Within DFT-r2SCAN, ordered Mg0.25Cd0.75O (P-43m) (remark: signs depend on the cell's orientation) is found to have a linear EO (Pockels) coefficient r41 of 4.64 pm/V.